DFT results

r2SCAN predicts that YScIr [Pnma] has a nearest neighbours (Sc–Ir) of 2.67 Å and a nearest neighbours (Y–Ir) of 2.94 Å. r2SCAN predicts that MgCdS2 [P1] has a nearest neighbours (Mg–S) of 2.44 Å and a nearest neighbours (Cd–S) of 2.52 Å. r2SCAN gives La2NHTe [I-4m2] a nearest neighbours (La–H) of 2.40 Å, a nearest neighbours (La–N) of 2.40 Å and a nearest neighbours (La–Te) of 3.53 Å. r2SCAN predicts that CaMg5Pt2 [Immm] has a nearest neighbours (Mg–Pt) of 2.59 Å and a nearest neighbours (Ca–Pt) of 3.19 Å. r2SCAN+rVV10 predicts that RbTl2NpCl6 [R3] has a nearest neighbours (Np–Cl) of 2.73 Å, a nearest neighbours (Tl–Cl) of 3.13 Å and a nearest neighbours (Rb–Cl) of 3.15 Å. r2SCAN+rVV10 gives InSb3F18 [P-3c1] a nearest neighbours (Sb–F) of 1.85 Å and a nearest neighbours (In–F) of 2.08 Å. r2SCAN+U gives CaMnF5 [C2/c] a nearest neighbours (Mn–F) of 1.82 Å and a nearest neighbours (Ca–F) of 2.23 Å. r2SCAN+rVV10 gives Cs3PbCd2Br9 [P-3m1] a nearest neighbours (Cd–Br) of 2.74 Å, a nearest neighbours (Pb–Br) of 2.93 Å and a nearest neighbours (Cs–Br) of 3.95 Å. r2SCAN gives NiZn7 [Fm-3m] a nearest neighbours (Ni–Zn) of 2.65 Å and a nearest neighbours (Zn–Zn) of 2.65 Å. r2SCAN gives Gd2HgC2 [C2/c] a nearest neighbours (C–C) of 1.34 Å, a nearest neighbours (Gd–C) of 2.34 Å and a nearest neighbours (Gd–Hg) of 3.11 Å. r2SCAN+rVV10 predicts that Ca2SbAs2 [P4/mbm] has a nearest neighbours (Ca–As) of 2.92 Å and a nearest neighbours (Sb–As) of 2.94 Å. r2SCAN gives Ca3Pd2Ga7 [R-3m] a nearest neighbours (Pd–Ga) of 2.56 Å, a nearest neighbours (Ga–Ga) of 2.67 Å, a nearest neighbours (Ca–Pd) of 3.19 Å and a nearest neighbours (Ca–Ga) of 3.22 Å. r2SCAN+U predicts that Tl4MnPu3O12 [Im-3m] has a nearest neighbours (Pu–O) of 1.97 Å, a nearest neighbours (Mn–O) of 2.28 Å and a nearest neighbours (Tl–O) of 3.01 Å. r2SCAN predicts that MnCoIrSi [F-43m] has a nearest neighbours (Co–Si) of 2.52 Å, a nearest neighbours (Mn–Co) of 2.52 Å and a nearest neighbours (Mn–Ir) of 2.52 Å. r2SCAN gives La2V3Ge4 [P21/c] a nearest neighbours (V–Ge) of 2.60 Å and a nearest neighbours (La–Ge) of 2.98 Å. r2SCAN predicts that BaPuV2O8 [C2/m] has a nearest neighbours (V–O) of 1.65 Å, a nearest neighbours (Pu–O) of 2.19 Å and a nearest neighbours (Ba–O) of 2.74 Å. r2SCAN gives ZrCu2 [P6/mmm] a nearest neighbours (Cu–Cu) of 2.46 Å and a nearest neighbours (Zr–Cu) of 2.85 Å. r2SCAN gives ScCoH3 [Cmcm] a nearest neighbours (Co–H) of 1.55 Å and a nearest neighbours (Sc–H) of 2.12 Å. r2SCAN+rVV10 gives Pb2LaAgS4 [Cmcm] a nearest neighbours (Ag–S) of 2.56 Å, a nearest neighbours (Pb–S) of 2.82 Å and a nearest neighbours (La–S) of 2.90 Å. r2SCAN gives Sc6FeRh5 [Immm] a nearest neighbours (Sc–Fe) of 2.73 Å and a nearest neighbours (Sc–Rh) of 2.75 Å. r2SCAN+U predicts that NiV2O6 (nickel metavanadate) [P-31m] has a nearest neighbours (V–O) of 1.86 Å and a nearest neighbours (Ni–O) of 2.07 Å. r2SCAN predicts that SrMgAl4 [P6/mmm] has a nearest neighbours (Al–Al) of 2.67 Å, a nearest neighbours (Mg–Al) of 3.03 Å and a nearest neighbours (Sr–Al) of 3.46 Å. r2SCAN+U gives MnNbVO6 [Pca21] a nearest neighbours (V–O) of 1.68 Å, a nearest neighbours (Nb–O) of 1.81 Å and a nearest neighbours (Mn–O) of 2.10 Å. r2SCAN gives LaRu2Ga2 [I4/mmm] a nearest neighbours (Ru–Ga) of 2.47 Å and a nearest neighbours (La–Ru) of 3.25 Å. r2SCAN+rVV10 predicts that Ca3LaSe4 [I4/mmm] has a nearest neighbours (Ca–Se) of 2.93 Å and a nearest neighbours (La–Se) of 2.98 Å. r2SCAN predicts that YCmZr2O7 [Imma] has a nearest neighbours (Zr–O) of 2.08 Å, a nearest neighbours (Y–O) of 2.25 Å and a nearest neighbours (Cm–O) of 2.34 Å. r2SCAN+rVV10 gives C4H11BBrF4N [P21/m] a nearest neighbours (C–H) of 1.08 Å, a nearest neighbours (B–F) of 1.40 Å, a nearest neighbours (C–N) of 1.50 Å and a nearest neighbours (C–Br) of 1.93 Å. r2SCAN predicts that Sr2ZnAl [Amm2] has a nearest neighbours (Zn–Al) of 2.54 Å, a nearest neighbours (Sr–Zn) of 3.30 Å and a nearest neighbours (Sr–Al) of 3.31 Å. r2SCAN predicts that CrAu4 [I4/m] has a nearest neighbours (Au–Au) of 2.86 Å and a nearest neighbours (Cr–Au) of 2.87 Å. r2SCAN predicts that VFe4Zn [F-43m] has a nearest neighbours (Fe–Fe) of 2.36 Å, a nearest neighbours (Fe–Zn) of 2.79 Å and a nearest neighbours (V–Fe) of 2.79 Å. r2SCAN+rVV10 predicts that HfRuI6 [P-31m] has a nearest neighbours (Ru–I) of 2.73 Å and a nearest neighbours (Hf–I) of 2.83 Å. r2SCAN gives GdNi2B2C (gadolinium nickel borocarbide) [I4/mmm] a nearest neighbours (B–C) of 1.49 Å, a nearest neighbours (Ni–B) of 2.08 Å and a nearest neighbours (Gd–C) of 2.52 Å.